DFT (r2SCAN) run on AlPtSc (space group Pnma) finished: shear modulus = 36 GPa, Young's modulus = 100 GPa
r2SCAN+rVV10 run on SiAsS3 (space group C2/m) finished: shear modulus = 12.3 GPa, Young's modulus = 31.5 GPa, Poisson ratio = 0.27, density = 2.97 g/cm³, hydrostatic bulk modulus = 17.4 GPa, universal anisotropy index = 9.2
r2SCAN+rVV10 run on ordered LaSb0.75As0.25 (space group Pm-3m) finished: shear modulus = 36 GPa, Young's modulus = 89 GPa
DFT (r2SCAN) run on Rh6Mg5P (space group Immm) finished: shear modulus = 74.4 GPa, Young's modulus = 190 GPa, Poisson ratio = 0.27, density = 7.52 g/cm³, hydrostatic bulk modulus = 140 GPa, universal anisotropy index = 0.05
r2SCAN+rVV10 run on Mg32OTe31 (space group P-43m) finished: shear modulus = 14 GPa, Young's modulus = 36 GPa
DFT (r2SCAN) run on EuCuAs (space group P63/mmc) finished: shear modulus = 48.0 GPa, Young's modulus = 117 GPa, Poisson ratio = 0.22, density = 7.64 g/cm³, hydrostatic bulk modulus = 67.5 GPa, universal anisotropy index = 0.29
DFT (r2SCAN) run on AlAg2SrS4 (space group I222) finished: shear modulus = 23.0 GPa, Young's modulus = 60.8 GPa, Poisson ratio = 0.32, density = 4.39 g/cm³, hydrostatic bulk modulus = 55.1 GPa, universal anisotropy index = 0.28
DFT (r2SCAN) run on Au2Gd5Te (space group I4/mcm) finished: shear modulus = 22 GPa, Young's modulus = 60 GPa
DFT (r2SCAN) run on CaFe4Al8 (space group I4/mmm) finished: shear modulus = 81 GPa, Young's modulus = 192 GPa
r2SCAN+rVV10 run on TiZr2Te6 (space group C2/m) finished: shear modulus = 19.6 GPa, Young's modulus = 47.6 GPa, Poisson ratio = 0.22, density = 6.18 g/cm³, hydrostatic bulk modulus = 25.7 GPa, universal anisotropy index = 1.2
DFT (r2SCAN) run on BaB4Se7 (space group Pmn2_1) finished: shear modulus = 42.6 GPa, Young's modulus = 102 GPa, Poisson ratio = 0.20, density = 5.10 g/cm³, hydrostatic bulk modulus = 55.8 GPa, universal anisotropy index = 0.17
DFT (r2SCAN) run on LaGaTe2 (space group P21/m) finished: shear modulus = 31 GPa, Young's modulus = 76 GPa
DFT (r2SCAN) run on Zr5SnGe2 (space group I4/mcm) finished: shear modulus = 70.5 GPa, Young's modulus = 177 GPa, Poisson ratio = 0.26, density = 7.20 g/cm³, hydrostatic bulk modulus = 121 GPa, universal anisotropy index = 0.13
r2SCAN+rVV10 run on AsI3 (arsenic triiodide) (space group R-3) finished: shear modulus = 9.0 GPa, Young's modulus = 20.5 GPa, Poisson ratio = 0.13, density = 5.01 g/cm³, hydrostatic bulk modulus = 8.8 GPa, universal anisotropy index = 0.88; vs experiment: density 4.73 g/cm³ (hexagonal, 298 K)
DFT (r2SCAN) run on PtIrRuTi (space group Pmmm) finished: shear modulus = 167 GPa, Young's modulus = 419 GPa, Poisson ratio = 0.26, density = 15.5 g/cm³, hydrostatic bulk modulus = 287 GPa, universal anisotropy index = 0.52
r2SCAN+rVV10 run on Ba3ZnO (space group Pm-3m) finished: shear modulus = 15.1 GPa, Young's modulus = 39.4 GPa, Poisson ratio = 0.31, density = 5.12 g/cm³, hydrostatic bulk modulus = 33.7 GPa, universal anisotropy index = 0.03
DFT (r2SCAN) run on VBiSrO5 (space group P-1) finished: shear modulus = 26.7 GPa, Young's modulus = 65.9 GPa, Poisson ratio = 0.23, density = 5.59 g/cm³, hydrostatic bulk modulus = 38.7 GPa, universal anisotropy index = 2.8
DFT (r2SCAN) run on Au6La2Ca (space group P6/mmm) finished: shear modulus = 11.8 GPa, Young's modulus = 33.7 GPa, Poisson ratio = 0.43, density = 11.6 g/cm³, hydrostatic bulk modulus = 66.8 GPa, universal anisotropy index = 4.2
DFT (r2SCAN) run on Pt2Mn (space group I4_1/amd) finished: shear modulus = 89 GPa, Young's modulus = 232 GPa
DFT (r2SCAN) run on HfAgRbSeS2 (space group P2_1/m) finished: shear modulus = 19 GPa, Young's modulus = 48 GPa
DFT (r2SCAN) run on WGa15Cu16Se24S8 (space group P1) finished: shear modulus = 33 GPa, Young's modulus = 86 GPa
DFT (r2SCAN) run on RhNi3La2 (space group R-3m) finished: shear modulus = 29.6 GPa, Young's modulus = 82.1 GPa, Poisson ratio = 0.38, density = 9.16 g/cm³, hydrostatic bulk modulus = 119 GPa, universal anisotropy index = 0.29
r2SCAN+rVV10 run on C7H7KO6S (space group P-1) finished: shear modulus = 6.8 GPa, Young's modulus = 18.2 GPa, Poisson ratio = 0.34, density = 1.88 g/cm³, hydrostatic bulk modulus = 16.6 GPa, universal anisotropy index = 6.0
DFT (r2SCAN) run on CoNaFr2H6 (space group P-3m1) finished: shear modulus = 8.1 GPa, Young's modulus = 20.1 GPa, Poisson ratio = 0.25, density = 4.77 g/cm³, hydrostatic bulk modulus = 13.2 GPa, universal anisotropy index = 2.5
DFT (r2SCAN) run on Mg2BaO3 (space group Immm) finished: shear modulus = 68.2 GPa, Young's modulus = 171 GPa, Poisson ratio = 0.26, density = 4.90 g/cm³, hydrostatic bulk modulus = 116 GPa, universal anisotropy index = 0.79
DFT (r2SCAN) run on Fe4TiSi3 (space group P4/mmm) finished: shear modulus = 172 GPa, Young's modulus = 423 GPa, Poisson ratio = 0.23, density = 6.90 g/cm³, hydrostatic bulk modulus = 264 GPa, universal anisotropy index = 0.02
r2SCAN+rVV10 run on ordered SnSe1.5S0.5 (space group P-1) finished: shear modulus = 19.0 GPa, Young's modulus = 47.5 GPa, Poisson ratio = 0.25, density = 5.39 g/cm³, hydrostatic bulk modulus = 23.1 GPa, universal anisotropy index = 5.8
DFT (r2SCAN) run on AlNi2Lu2 (space group Immm) finished: shear modulus = 45.8 GPa, Young's modulus = 120 GPa, Poisson ratio = 0.31, density = 9.39 g/cm³, hydrostatic bulk modulus = 107 GPa, universal anisotropy index = 0.58
r2SCAN+rVV10 run on La4Bi2Te (space group I-42d) finished: shear modulus = 28.1 GPa, Young's modulus = 72.3 GPa, Poisson ratio = 0.29, density = 7.88 g/cm³, hydrostatic bulk modulus = 56.9 GPa, universal anisotropy index = 0.44
DFT (r2SCAN) run on TlNaF4 (space group P3_121) finished: shear modulus = 26.8 GPa, Young's modulus = 70.8 GPa, Poisson ratio = 0.32, density = 6.34 g/cm³, hydrostatic bulk modulus = 66.1 GPa, universal anisotropy index = 0.96
r2SCAN+rVV10 run on Ge10Se17F6 (space group C2) finished: shear modulus = 9 GPa, Young's modulus = 23 GPa
DFT (r2SCAN) run on InBaF5 (space group C2/c) finished: shear modulus = 16.3 GPa, Young's modulus = 44.7 GPa, Poisson ratio = 0.37, density = 4.15 g/cm³, hydrostatic bulk modulus = 56.8 GPa, universal anisotropy index = 15